DFT results

* TaTiMo in P3m1: r²SCAN unit-cell volume (3 atoms) 50.15 Å³, volume per atom 16.72 Å³
* LuAu<sub>4</sub>In in Cmmm, no. 65: HSE cell volume V (12 atoms) 231.5 Å³, volume per atom 19.29 Å³
* Hg3SeTe2 in P3m1: GGA-PBEsol volume of the unit cell (Z = 2) 390.9 Å³
* C<sub>18</sub>H<sub>4</sub>Cl<sub>4</sub>P<sub>4</sub>S<sub>4</sub> in P-1, no. 2: rVV10 cell volume V 513.3 Å³, number of formula units Z 1
* Lu in P63/mmc: GGA-PBEsol unit cell volume (2 atoms) 55.01 Å³
* VTaO<sub>4</sub> in F222, no. 22: HISS (remark: not the ground state) unit cell volume (Z = 4) 289.1 Å³, volume per atom 12.05 Å³
* perovskite KCuF3 in I4/mcm: optB86b-vdW conventional cell volume (20 atoms) 267.0 Å³, volume per atom 13.35 Å³
* CsNaSn<sub>2</sub>Sb<sub>2</sub> in P-3m1, no. 164: r²SCAN cell volume 215.6 Å³, number of formula units Z 1
* CaGeO3 perovskite in Pnma: r2SCAN+U unit cell volume (Z = 4) 207.2 Å³
* akimotoite (MgSiO3) in R-3: DFT-LDA volume of the conventional unit cell (hexagonal axes, Z = 6) 257.6 Å³
* BaW<sub>6</sub>O<sub>12</sub> in R-3, no. 148: r²SCAN unit cell volume (hexagonal axes, Z = 3) 719.3 Å³, volume per atom 12.62 Å³
* BaAg<sub>2</sub>As<sub>2</sub> in I4/mmm, no. 139: r2SCAN+rVV10 unit cell volume 231.1 Å³, number of atoms in the cell 10
* Al<sub>6</sub>NP<sub>4</sub>As in P3m1, no. 156: GGA-PBEsol unit cell volume (12 atoms) 228.7 Å³
* MoSi2C3 in I-4m2: DFT-LDA unit cell volume 131.5 Å³, number of formula units Z 2, volume per atom 10.96 Å³
* TiTa<sub>2</sub>V<sub>3</sub>N<sub>6</sub> in P3m1, no. 156: r²SCAN conventional cell volume (12 atoms) 114.1 Å³, volume per atom 9.512 Å³
* SiAs<sub>2</sub>O<sub>7</sub> in P6<sub>3</sub>/m, no. 176: DFT-LDA cell volume (Z = 2) 247.8 Å³
* monoclinic RuFe₂Cl₆ in C2/m: r2SCAN+rVV10 unit cell volume (Z = 2) 369.2 Å³, volume per atom 20.51 Å³
* O3-CoLiO₂: r2SCAN+U unit cell volume (hexagonal axes, 12 atoms) 95.52 Å³
* ScRhPdCu in Pmmm, no. 47: PET-OMat-S (machine-learned potential) unit cell volume 60.02 Å³, number of formula units Z 1
* ordered Mg<sub>0.5</sub>Zn<sub>0.5</sub>Te in R3m, no. 160: PET-MAD-S 1.6 (machine-learned potential) unit cell volume (hexagonal axes) 372.3 Å³, number of atoms in the cell 12, volume per atom 31.02 Å³
* Cd<sub>5</sub>HgS<sub>6</sub> in P3m1, no. 156: r2SCAN+SOC cell volume V 305.3 Å³, number of atoms in the cell 12
* defect chalcopyrite ZnAl<sub>2</sub>Se<sub>4</sub>: DFT-LDA volume of the unit cell 320.5 Å³, number of formula units Z 2
* YAH (YAlO<sub>3</sub>): r²SCAN unit cell volume 117.5 Å³, number of atoms in the cell 10
* RuP<sub>4</sub>H<sub>4</sub> in C222<sub>1</sub>, no. 20: r²SCAN volume of the unit cell (36 atoms) 432.4 Å³